DFT results

AgSc4AlSe8 [P-42m, #111]
functional: r²SCAN
unit cell volume (Z = 1): 405.5 Å³